1. C (Fd-3m, cubic), Sn substitutional adjacent to a native C interstitial: HSE06 (remark: Sn_C–C_i(+2) may not be converged; Sn_C–C_i(+1) may not be converged; at or just beyond a band edge in HSE06) (2+/1+) charge transition level above the VBM -0.05 eV, (2+/1+) charge transition level below the CBM 5.36 eV
2. BiGaTeO6 (P312, trigonal), Ga vacancy: HSE06 (remark: further charges may be stable) (1+/0) charge transition level above the VBM 0.30 eV, (1+/0) charge transition level below the CBM 3.29 eV, (0/3−) charge transition level above the VBM 0.66 eV, (0/3−) charge transition level below the CBM 2.93 eV
3. Rb2CuTaSe4 (Fddd, orthorhombic), antisite Ta on the Cu sublattice: r²SCAN+rVV10 with HSE06 band edges (remark: further charges may be stable) (1+/0) charge transition level above the VBM 1.17 eV, (1+/0) charge transition level below the CBM 1.74 eV, (0/1−) charge transition level above the VBM 2.78 eV, (0/1−) charge transition level below the CBM 0.13 eV
4. Sr4SbAsO (I4mm, tetragonal), Ho atom occupying a Sr lattice site, Wyck. 4b, frac. coords. 0 0.5 0.16: HSE06 (remark: 4f levels left out) (1+/0) charge transition level above the VBM 1.73 eV, (1+/0) charge transition level below the CBM 0.01 eV
5. hexagonal GaN, C atom occupying a Ga lattice site adjacent to a Mn atom occupying a Ga lattice site: r2SCAN (3+/2+) charge transition level above the VBM 0.43 eV, (2+/1+) charge transition level above the VBM 0.62 eV, (1+/0) charge transition level above the VBM 0.94 eV
6. beta-Si3N4 (P63/m), C on Si's site next to Ge on Si's site: PBE0 (remark: the host may rearrange around C_Si–Ge_Si(-4); some electrons of C_Si–Ge_Si(-4) may be the host's own; C_Si–Ge_Si(-4) may not be converged) (2−/4−) charge transition level above the VBM 5.52 eV
7. monoclinic NaSbS2, antisite Na on the Sb sublattice: HSE06 (remark: further charges may be stable) (0/2−) charge transition level above the VBM 0.25 eV, (0/2−) charge transition level below the CBM 1.32 eV
8. CaGeO3 (P-1, triclinic), antisite Ge on the Ca sublattice, Wyckoff site 2i, x = 0.07, y = 0.43, z = 0.17: HSE06 (remark: further charges may be stable) (2+/0) charge transition level above the VBM 3.31 eV, (2+/0) charge transition level below the CBM 1.92 eV
9. BaPt2S3 (P4_12_12, tetragonal), vanadium atom occupying a Pt lattice site: HSE06 (1+/0) charge transition level above the VBM 0.46 eV, (1+/0) charge transition level below the CBM 1.61 eV, (0/1−) charge transition level above the VBM 2.05 eV, (0/1−) charge transition level below the CBM 0.02 eV
10. double perovskite Ba2MgMoO6, antisite Mg on the Mo sublattice: HSE06 (remark: further charges may be stable) (1+/0) charge transition level above the VBM 0.54 eV, (1+/0) charge transition level below the CBM 2.92 eV, (0/1−) charge transition level above the VBM 1.23 eV, (0/1−) charge transition level below the CBM 2.23 eV, (1−/3−) charge transition level above the VBM 1.52 eV, (1−/3−) charge transition level below the CBM 1.94 eV
11. alpha-quartz-type GaAsO4 (P3121), Cr on Ga's site: r²SCAN with HSE06 band edges (0/1−) charge transition level above the VBM 5.23 eV, (0/1−) charge transition level below the CBM 0.17 eV, (1−/3−) charge transition level above the VBM 5.34 eV, (1−/3−) charge transition level below the CBM 0.06 eV
12. MoO3 (P6_3/m, hexagonal), S atom occupying an O lattice site, 6h position, fractional coordinates 0.01, 0.28, 0.25: HSE06 (remark: further charges may be stable) (4+/3+) charge transition level above the VBM 1.79 eV, (4+/3+) charge transition level below the CBM 2.53 eV, (3+/2+) charge transition level above the VBM 2.11 eV, (3+/2+) charge transition level below the CBM 2.22 eV, (2+/0) charge transition level above the VBM 2.12 eV, (2+/0) charge transition level below the CBM 2.20 eV
13. Sr3Ga2P4 (C2/c, monoclinic), antisite Ga on the P sublattice, on the 8f position with (x, y, z) = (0.12, 0.32, 0.02): r²SCAN with HSE06 band edges (2+/1+) charge transition level above the VBM 0.12 eV, (2+/1+) charge transition level below the CBM 1.65 eV, (1+/0) charge transition level above the VBM 0.36 eV, (1+/0) charge transition level below the CBM 1.42 eV, (0/1−) charge transition level above the VBM 0.70 eV, (0/1−) charge transition level below the CBM 1.07 eV
14. Ga5As3Se3 (Pmm2, orthorhombic), C atom occupying an As lattice site, 1c site (0.5, 0, 0.25): HSE06 (0/1−) charge transition level above the VBM 0.08 eV, (0/1−) charge transition level below the CBM 1.39 eV
15. Cd3Te2Se (Cc), Se on Cd's site, site 4a at 0.0 0.24 0.52: r²SCAN+rVV10 with HSE06 band edges (remark: further charges may be stable) (2+/1+) charge transition level above the VBM 0.03 eV, (2+/1+) charge transition level below the CBM 1.44 eV, (1+/0) charge transition level above the VBM 0.26 eV, (1+/0) charge transition level below the CBM 1.21 eV, (0/2−) charge transition level above the VBM 1.25 eV, (0/2−) charge transition level below the CBM 0.21 eV
16. monoclinic HfO2 (P21/c), Ca on Hf's site next to a vacancy of O: HSE06 (0/1−) charge transition level above the VBM 4.30 eV, (0/1−) charge transition level below the CBM 1.39 eV, (1−/2−) charge transition level above the VBM 4.93 eV, (1−/2−) charge transition level below the CBM 0.76 eV